MnHgSeTe (P3m1, trigonal); DFT-r2SCAN (remark: not the ground state); conventional cell volume (Z = 2) 244.4 Å³
Th2Ag (I4/mcm, tetragonal); DFT-r2SCAN; volume of the unit cell 336.5 Å³; number of formula units Z 4
Sr2PtO2S2 (Imm2, orthorhombic); PET-OMat-S (machine-learned potential); unit-cell volume 268.2 Å³; number of formula units Z 2; volume per atom 19.16 Å³
CaCu2O2 (I41/amd, tetragonal); DFT-r2SCAN; unit-cell volume (Z = 4) 261.2 Å³
ScMg3 (I-43m, cubic); DFT-PBE; conventional cell volume 748.5 Å³; number of formula units Z 8
CdSnTe2 (R-3m, rhombohedral); WC; unit cell volume (hexagonal axes) 351.5 Å³; number of atoms in the cell 12; volume per atom 29.30 Å³
Mg4RhNi (I422, tetragonal); DFT-r2SCAN; unit cell volume 211.1 Å³; number of formula units Z 2; volume per atom 17.59 Å³
CaOsCoC2 (I-4m2, tetragonal); MS-PBEl; unit cell volume 131.9 Å³; number of formula units Z 2
In3AlAs2Bi2 (P3m1); DFT-PBEsol; unit cell volume 250.2 Å³; number of atoms in the cell 8; volume per atom 31.27 Å³
CuGa2AsS2 (I-4m2, tetragonal); DFT-PBEsol; volume of the conventional unit cell 236.6 Å³; number of formula units Z 2
Sn5PbSe8 (C2/m, monoclinic); r2SCAN+rVV10; volume of the unit cell 745.1 Å³; number of formula units Z 2
CsPbFe2Cl8 (P-1, triclinic); r2SCAN+U+rVV10; cell volume (12 atoms) 370.9 Å³
Pd2Co3Pt2Ni (I-4m2, tetragonal); EAM (force field); volume of the conventional unit cell (Z = 2) 206.7 Å³; volume per atom 12.92 Å³
Cu3Al3SeS5 (P31m, trigonal); DFT-r2SCAN; cell volume 228.3 Å³; number of atoms in the cell 12; volume per atom 19.03 Å³
B2 InTe; r2SCAN+rVV10; unit cell volume 56.14 Å³; number of atoms in the cell 2; volume per atom 28.07 Å³
ScCoPdZn (F-43m, cubic); DFT-r2SCAN; volume of the unit cell (Z = 4) 236.2 Å³; volume per atom 14.76 Å³
SnCuO2 (P4mm, tetragonal); DFT (LDA); conventional cell volume (4 atoms) 59.29 Å³
CuScO3 (P63/mmc, hexagonal); r2SCAN+U; unit cell volume (Z = 2) 107.4 Å³; volume per atom 10.74 Å³
BaCd2Sb2 (P-3m1, trigonal); PET-OMat-S (machine-learned potential); unit-cell volume (Z = 1) 168.3 Å³; volume per atom 33.66 Å³
PdSe (P42/mbc); PBE0; cell volume (Z = 24) 956.2 Å³; volume per atom 19.92 Å³
YAgAl (P-62m, hexagonal); N12; cell volume (9 atoms) 187.6 Å³
Ba8NiPt3 (R-3m, rhombohedral); HISS; volume of the unit cell (hexagonal axes, Z = 3) 1660 Å³
CdFeO3 (Cm, monoclinic); DFT-r2SCAN; cell volume V (20 atoms) 209.6 Å³; volume per atom 10.48 Å³
WReS2Te2 (Pm, monoclinic); PBE+D3(BJ); volume of the conventional unit cell 250.4 Å³; number of atoms in the cell 12